1. As$_{2}$SeS$_{2}$(1 0 1) surface in P2$_{1}$/c, AsSeS-terminated, with As$_{2}$S$_{2}$ beneath: r2SCAN+rVV10 shift of the outer Se atoms toward the vacuum, relative to the slab midplane -0.26 Å, shift of the outer As atoms toward the vacuum, relative to the slab midplane 0.31 Å, shift of the outer S atoms toward the vacuum, relative to the slab midplane 1.13 Å
2. Ti$_{2}$Co$_{3}$Si in P6$_{3}$/mmc: DFT-r2SCAN elastic stiffness constant C$_{11}$ 406 GPa, elastic stiffness constant C$_{12}$ 117 GPa, elastic stiffness constant C$_{13}$ 127 GPa, elastic stiffness constant C$_{33}$ 378 GPa, elastic stiffness constant C$_{44}$ 59.0 GPa
3. CaZn$_{2}$Sb$_{2}$(10-12) surface in P-3m1, Sb-terminated, with Zn beneath, from the bulk band edges: r2SCAN+rVV10 conduction band minimum below the vacuum level 4.1 eV
4. ZrRhPdAu in Pmmm: DFT-r2SCAN main component V$_{zz}$ of the EFG tensor at Zr -0.61 ×10²¹ V/m², Zr quadrupolar coupling constant C$_{Q}$ (absolute value) 2.61 MHz, frequency of the uppermost Zr NQR line 0.782 MHz, main component V$_{zz}$ of the EFG tensor at Rh -8.98 ×10²¹ V/m², rhodium electric field gradient (EFG) asymmetry parameter 0.02
5. CuBS2 in I-42d, holes: HSE06 + SOC (S²σ/τ)_max at T = 300 K 20 ×10¹⁰ W/(m K² s), (S²σ/τ)_max at T = 600 K 51 ×10¹⁰ W/(m K² s), (S²σ/τ)_max at T = 900 K 71 ×10¹⁰ W/(m K² s)
6. Cs2LiNpBr6 in Fm-3m: r2SCAN+rVV10 electron density-of-states effective mass 21 mₑ, conduction-band effective DOS at 300 K 2.5e+21 cm⁻³, energy separation to the next conduction band of the same spin 0.00 eV, energy offset to the CBM of the other spin channel 0.83 eV, hole effective mass 5.9 mₑ, DOS effective mass m*$_{DOS}$ (holes) 9.3 mₑ
7. HgBeS$_{2}$ in Pna2$_{1}$, vacant Hg site: r2SCAN with HSE06 band edges (remark: further charges may be stable) N$_{unpaired}$ (q = +2) 0.00, N$_{unpaired}$ (q = -1) 1, N$_{unpaired}$ (q = -2) 0.00
8. Mg3ZrIn4 in I4/mmm: DFT-r2SCAN zirconium 4d occupation number per atom 3.4, occupied Zr 4d band center relative to the Fermi level -1.80 eV, indium 5s occupation number per atom 1.3, occupied In 5s band center relative to the Fermi level -5.84 eV, indium 5p occupation number per atom 2.7, occupied In 5p band center relative to the Fermi level -3.07 eV
9. Ba$_{5}$Ga$_{2}$Sb in I4/mcm: DFT-r2SCAN elastic stiffness constant C$_{11}$ 42.2 GPa, elastic stiffness constant C$_{12}$ 16.2 GPa, elastic stiffness constant C$_{13}$ 16.9 GPa, elastic stiffness constant C$_{33}$ 29.1 GPa, elastic stiffness constant C$_{44}$ 16.6 GPa, elastic stiffness constant C$_{66}$ 17.7 GPa
10. YInTe$_{3}$ in R3m: r2SCAN+rVV10 ρ 5.52 g/cm³, cohesion energy 3.93 eV atom⁻¹
11. MoPd$_{6}$Cu in P4/mmm: DFT-r2SCAN plasma frequency ω$_{p}$ 3.14 eV, RMS Fermi velocity 2.97 ×10⁵ m/s, product of electrical resistivity ρ and carrier mean free path λ 17.5 ×10⁻¹⁶ Ω m², minimum plasma frequency 2.10 eV, maximum plasma energy ħω_p 3.55 eV, resistivity × MFP along the best axis 14.5 ×10⁻¹⁶ Ω m²
12. ScRhAs(0001) surface in P-62m, Rh$_{3}$As$_{2}$-terminated, with Sc$_{3}$As beneath: DFT-r2SCAN work function 5.3 eV